Within r²SCAN, CrAu5 (space group Cmmm) (remark: metallic, and in good metals electrons carry most of the heat) is found to have a B/G ratio of 4.81, a longitudinal speed of sound of 3.32 km/s, a transverse sound velocity of 1.34 km/s, a mean sound velocity vm of 1.52 km/s, a Debye temperature of 175 K and a minimum lattice thermal conductivity κ_min of 0.50 W m⁻¹ K⁻¹.

Within r²SCAN, TaCo3B2 (space group Imma) (remark: metallic, and in good metals electrons carry most of the heat) is found to have a B/G ratio of 1.67, a longitudinal speed of sound of 6.90 km/s, a transverse sound velocity of 3.98 km/s, a mean sound velocity vm of 4.42 km/s, a Debye temperature of 619 K and a minimum lattice thermal conductivity κ_min of 1.8 W m⁻¹ K⁻¹.

Experimentally, Sb (R-3m) has a longitudinal speed of sound of 3.14 km/s (298 K) and a Debye temperature of 211 K (low-temperature value). Experimentally, Sb (α-As type, R-3m) has a transverse speed of sound of 1800 m/s. Sb (space group Imm2) was studied in r2SCAN+rVV10 (remark: metallic, and in good metals electrons carry most of the heat), where its B/G ratio equals 2.05, its longitudinal speed of sound equals 2.59 km/s, its transverse sound velocity equals 1.41 km/s, its mean sound velocity vm equals 1.57 km/s, its Debye temperature equals 144 K and its minimum lattice thermal conductivity κ_min equals 0.29 W m⁻¹ K⁻¹.

In3AsS2 (space group Immm) was studied in r²SCAN (remark: metallic, and in good metals electrons carry most of the heat), where its B/G ratio equals 2.07, its longitudinal speed of sound equals 4.29 km/s, its transverse sound velocity equals 2.32 km/s, its mean sound velocity vm equals 2.59 km/s, its Debye temperature equals 273 K and its minimum lattice thermal conductivity κ_min equals 0.62 W m⁻¹ K⁻¹.

Within r2SCAN+U, Sr2ErMoO6 (space group P21/c) is found to have a B/G ratio of 2.07, a longitudinal speed of sound of 6.17 km/s, a transverse sound velocity of 3.34 km/s, a mean sound velocity vm of 3.73 km/s, a Debye temperature of 463 K and a minimum lattice thermal conductivity κ_min of 1.2 W m⁻¹ K⁻¹.

Within r²SCAN, PbAl2O4 (space group Ama2) is found to have a B/G ratio of 1.80, a longitudinal speed of sound of 4.89 km/s, a transverse sound velocity of 2.76 km/s, a mean sound velocity vm of 3.07 km/s, a Debye temperature of 377 K and a minimum lattice thermal conductivity κ_min of 0.99 W m⁻¹ K⁻¹.

DyRuSi (space group Pnma) was studied in r²SCAN (remark: metallic, and in good metals electrons carry most of the heat), where its B/G ratio equals 2.48, its longitudinal speed of sound equals 4.88 km/s, its transverse sound velocity equals 2.50 km/s, its mean sound velocity vm equals 2.80 km/s, its Debye temperature equals 320 K and its minimum lattice thermal conductivity κ_min equals 0.81 W m⁻¹ K⁻¹.

Within r2SCAN+U+rVV10, CsCrBr3 (space group C2/c) is found to have a B/G ratio of 2.20, a longitudinal speed of sound of 2.53 km/s, a transverse sound velocity of 1.34 km/s, a mean sound velocity vm of 1.50 km/s, a Debye temperature of 141 K and a minimum lattice thermal conductivity κ_min of 0.29 W m⁻¹ K⁻¹.

Within r2SCAN+rVV10, Bi2OS2 (space group C2/m) is found to have a B/G ratio of 1.86, a longitudinal speed of sound of 2.78 km/s, a transverse sound velocity of 1.56 km/s, a mean sound velocity vm of 1.73 km/s, a Debye temperature of 181 K and a minimum lattice thermal conductivity κ_min of 0.40 W m⁻¹ K⁻¹.

Na14Cd2O9 (space group P-3) was studied in r²SCAN, where its B/G ratio equals 1.87, its longitudinal speed of sound equals 5.54 km/s, its transverse sound velocity equals 3.10 km/s, its mean sound velocity vm equals 3.45 km/s, its Debye temperature equals 419 K and its minimum lattice thermal conductivity κ_min equals 1.1 W m⁻¹ K⁻¹.

Within r2SCAN+rVV10, ZrTaS4 (space group C2/m) (remark: metallic, and in good metals electrons carry most of the heat) is found to have a B/G ratio of 1.42, a longitudinal speed of sound of 4.00 km/s, a transverse sound velocity of 2.41 km/s, a mean sound velocity vm of 2.67 km/s, a Debye temperature of 288 K and a minimum lattice thermal conductivity κ_min of 0.65 W m⁻¹ K⁻¹.

Within r²SCAN, SrMgSn (space group P-62m) (remark: metallic, and in good metals electrons carry most of the heat) is found to have a B/G ratio of 1.23, a longitudinal speed of sound of 4.37 km/s, a transverse sound velocity of 2.73 km/s, a mean sound velocity vm of 3.01 km/s, a Debye temperature of 289 K and a minimum lattice thermal conductivity κ_min of 0.57 W m⁻¹ K⁻¹.

Within r²SCAN, HfZr2Pt (space group P4/mmm) (remark: metallic, and in good metals electrons carry most of the heat) is found to have a B/G ratio of 2.37, a longitudinal speed of sound of 4.25 km/s, a transverse sound velocity of 2.21 km/s, a mean sound velocity vm of 2.47 km/s, a Debye temperature of 269 K and a minimum lattice thermal conductivity κ_min of 0.65 W m⁻¹ K⁻¹.

Within r²SCAN, FeCoB2 (space group Pmn21) (remark: metallic, and in good metals electrons carry most of the heat) is found to have a B/G ratio of 1.80, a longitudinal speed of sound of 7.96 km/s, a transverse sound velocity of 4.49 km/s, a mean sound velocity vm of 5.00 km/s, a Debye temperature of 750 K and a minimum lattice thermal conductivity κ_min of 2.4 W m⁻¹ K⁻¹.

Within r²SCAN, MgCo4Al8 (space group I4/mmm) (remark: metallic, and in good metals electrons carry most of the heat) is found to have a B/G ratio of 1.68, a longitudinal speed of sound of 7.34 km/s, a transverse sound velocity of 4.23 km/s, a mean sound velocity vm of 4.69 km/s, a Debye temperature of 584 K and a minimum lattice thermal conductivity κ_min of 1.5 W m⁻¹ K⁻¹.

Within r2SCAN+U, Sr3ZnCoO6 (space group C2/c) is found to have a B/G ratio of 2.18, a longitudinal speed of sound of 5.98 km/s, a transverse sound velocity of 3.19 km/s, a mean sound velocity vm of 3.57 km/s, a Debye temperature of 453 K and a minimum lattice thermal conductivity κ_min of 1.3 W m⁻¹ K⁻¹.

Within r²SCAN, Zr4GeC3 (space group P63/mmc) (remark: metallic, and in good metals electrons carry most of the heat) is found to have a B/G ratio of 1.42, a longitudinal speed of sound of 7.31 km/s, a transverse sound velocity of 4.40 km/s, a mean sound velocity vm of 4.87 km/s, a Debye temperature of 589 K and a minimum lattice thermal conductivity κ_min of 1.5 W m⁻¹ K⁻¹.

Within r2SCAN+U, FeZrTaO6 (space group P42nm) is found to have a B/G ratio of 2.16, a longitudinal speed of sound of 7.24 km/s, a transverse sound velocity of 3.88 km/s, a mean sound velocity vm of 4.33 km/s, a Debye temperature of 568 K and a minimum lattice thermal conductivity κ_min of 1.6 W m⁻¹ K⁻¹.

LiCu2F6 (space group P42/mnm) was studied in r²SCAN, where its B/G ratio equals 2.76, its longitudinal speed of sound equals 5.45 km/s, its transverse sound velocity equals 2.70 km/s, its mean sound velocity vm equals 3.03 km/s, its Debye temperature equals 411 K and its minimum lattice thermal conductivity κ_min equals 1.3 W m⁻¹ K⁻¹.

PtGa3 (space group Cmcm) was studied in r²SCAN (remark: metallic, and in good metals electrons carry most of the heat), where its B/G ratio equals 3.00, its longitudinal speed of sound equals 4.09 km/s, its transverse sound velocity equals 1.97 km/s, its mean sound velocity vm equals 2.21 km/s, its Debye temperature equals 258 K and its minimum lattice thermal conductivity κ_min equals 0.68 W m⁻¹ K⁻¹.

HfTiP2 (space group P-3m1) was studied in r²SCAN (remark: metallic, and in good metals electrons carry most of the heat), where its B/G ratio equals 1.56, its longitudinal speed of sound equals 6.16 km/s, its transverse sound velocity equals 3.62 km/s, its mean sound velocity vm equals 4.01 km/s, its Debye temperature equals 467 K and its minimum lattice thermal conductivity κ_min equals 1.1 W m⁻¹ K⁻¹.

La4InSnN (space group Cmcm) was studied in r²SCAN (remark: metallic, and in good metals electrons carry most of the heat), where its B/G ratio equals 2.06, its longitudinal speed of sound equals 3.82 km/s, its transverse sound velocity equals 2.07 km/s, its mean sound velocity vm equals 2.31 km/s, its Debye temperature equals 220 K and its minimum lattice thermal conductivity κ_min equals 0.45 W m⁻¹ K⁻¹.

Y4Ni2InGe4 (space group C2/m) was studied in r²SCAN (remark: metallic, and in good metals electrons carry most of the heat), where its B/G ratio equals 1.55, its longitudinal speed of sound equals 5.14 km/s, its transverse sound velocity equals 3.03 km/s, its mean sound velocity vm equals 3.35 km/s, its Debye temperature equals 369 K and its minimum lattice thermal conductivity κ_min equals 0.85 W m⁻¹ K⁻¹.

Within r²SCAN, Ti3Ni2RhGa3 (space group P-62m) (remark: metallic, and in good metals electrons carry most of the heat) is found to have a B/G ratio of 2.29, a longitudinal speed of sound of 5.90 km/s, a transverse sound velocity of 3.10 km/s, a mean sound velocity vm of 3.46 km/s, a Debye temperature of 428 K and a minimum lattice thermal conductivity κ_min of 1.2 W m⁻¹ K⁻¹.

V2O5 (space group Pbam) was studied in r²SCAN, where its B/G ratio equals 1.35, its longitudinal speed of sound equals 4.78 km/s, its transverse sound velocity equals 2.92 km/s, its mean sound velocity vm equals 3.22 km/s, its Debye temperature equals 401 K and its minimum lattice thermal conductivity κ_min equals 1.0 W m⁻¹ K⁻¹.

Within r²SCAN, BaYF5 (space group P4/mmm) is found to have a B/G ratio of 1.90, a longitudinal speed of sound of 5.48 km/s, a transverse sound velocity of 3.05 km/s, a mean sound velocity vm of 3.40 km/s, a Debye temperature of 419 K and a minimum lattice thermal conductivity κ_min of 1.1 W m⁻¹ K⁻¹.

YZrZn17 (space group R3m) was studied in r²SCAN (remark: metallic, and in good metals electrons carry most of the heat), where its B/G ratio equals 1.53, its longitudinal speed of sound equals 5.07 km/s, its transverse sound velocity equals 3.00 km/s, its mean sound velocity vm equals 3.32 km/s, its Debye temperature equals 400 K and its minimum lattice thermal conductivity κ_min equals 1.0 W m⁻¹ K⁻¹.

NaNbO(SeO3)2 (space group Cmc21) was studied in r2SCAN+rVV10, where its B/G ratio equals 1.20, its longitudinal speed of sound equals 4.49 km/s, its transverse sound velocity equals 2.82 km/s, its mean sound velocity vm equals 3.11 km/s, its Debye temperature equals 386 K and its minimum lattice thermal conductivity κ_min equals 0.98 W m⁻¹ K⁻¹.

Experimentally, WO3 (phase not stated) has a Debye temperature of 380 K (1 to 55 K, calorimetric, heat capacity). WO3 (space group P21/c) was studied in r²SCAN, where its B/G ratio equals 0.97, its longitudinal speed of sound equals 3.91 km/s, its transverse sound velocity equals 2.58 km/s, its mean sound velocity vm equals 2.83 km/s, its Debye temperature equals 355 K and its minimum lattice thermal conductivity κ_min equals 0.90 W m⁻¹ K⁻¹.

NbIr3In2 (space group P4/mmm) was studied in r²SCAN (remark: metallic, and in good metals electrons carry most of the heat), where its B/G ratio equals 2.46, its longitudinal speed of sound equals 4.65 km/s, its transverse sound velocity equals 2.39 km/s, its mean sound velocity vm equals 2.67 km/s, its Debye temperature equals 313 K and its minimum lattice thermal conductivity κ_min equals 0.81 W m⁻¹ K⁻¹.

YPd2F8 (space group C2/m) was studied in r²SCAN (remark: metallic, and in good metals electrons carry most of the heat), where its B/G ratio equals 2.39, its longitudinal speed of sound equals 3.68 km/s, its transverse sound velocity equals 1.91 km/s, its mean sound velocity vm equals 2.13 km/s, its Debye temperature equals 261 K and its minimum lattice thermal conductivity κ_min equals 0.70 W m⁻¹ K⁻¹.

Within r²SCAN, Ti2Cr3Mn (space group R-3m) (remark: metallic, and in good metals electrons carry most of the heat) is found to have a B/G ratio of 2.28, a longitudinal speed of sound of 6.81 km/s, a transverse sound velocity of 3.59 km/s, a mean sound velocity vm of 4.01 km/s, a Debye temperature of 506 K and a minimum lattice thermal conductivity κ_min of 1.4 W m⁻¹ K⁻¹.